First-principles data

| formula | symmetry | system | functional | result | measured |
|---|---|---|---|---|---|
| NbIr | P21/m | - | r2SCAN | distance to the convex hull 0.0 meV atom⁻¹; cohesive energy per atom 7.37 eV/atom; total DOS at the Fermi energy 0.60 per eV per atom; bare Sommerfeld coefficient 2.86 mJ/(mol K²); mass per unit volume 14.73 g/cc; DFT+SOC formation energy -0.588 eV/atom | NbIr (L1_0, P4/mmm): density = 15.2 g/cm³ |
| Ba2C2F3GdO6 | Pbcn | - | r2SCAN | vibrational entropy at 50 K 29 J/(mol K); vibrational entropy at 100 K 97 J/(mol K); vibrational entropy at 200 K 223 J/(mol K); vibrational entropy at 298 K 316 J/(mol K); vibrational entropy at 600 K 512 J/(mol K); vibrational entropy at 1000 K 675 J/(mol K) | - |
| TiNb2Sn | Ama2 | - | r2SCAN | distance to the convex hull 37 meV atom⁻¹; cohesive energy per atom 5.46 eV/atom; total DOS at the Fermi energy 1.27 per eV per atom; bare Sommerfeld coefficient 11.96 mJ/(mol K²); mass per unit volume 7.94 g/cc; DFT+SOC formation energy -0.256 eV/atom | - |
| BaMg2Zn2 | I4/mmm | - | r2SCAN | distance to the convex hull 23 meV atom⁻¹; cohesive energy per atom 1.83 eV/atom; total DOS at the Fermi energy 0.69 per eV per atom; bare Sommerfeld coefficient 8.10 mJ/(mol K²); mass per unit volume 4.04 g/cc | - |
| Al2Ca3Pd2 | Pbcm | - | r2SCAN | distance to the convex hull 0.0 meV atom⁻¹; cohesive energy per atom 3.75 eV/atom; total DOS at the Fermi energy 0.46 per eV per atom; bare Sommerfeld coefficient 7.63 mJ/(mol K²); mass per unit volume 3.93 g/cc | - |
| Ca2Ga2Mg3 | C2/m | - | r2SCAN | distance to the convex hull 37 meV atom⁻¹; cohesive energy per atom 2.44 eV/atom; total DOS at the Fermi energy 0.51 per eV per atom; bare Sommerfeld coefficient 8.47 mJ/(mol K²); mass per unit volume 2.84 g/cc | - |
| CMoNNb | R3m | under 5 GPa pressure | PBEsol+DMFT | electronic heat capacity coefficient 3.796 mJ/(mol K²) | - |
| Ga3Zn | Cmmm | - | r2SCAN | distance to the convex hull 129 meV atom⁻¹; cohesive energy per atom 2.37 eV/atom; total DOS at the Fermi energy 0.31 per eV per atom; bare Sommerfeld coefficient 2.92 mJ/(mol K²); mass per unit volume 6.76 g/cc | - |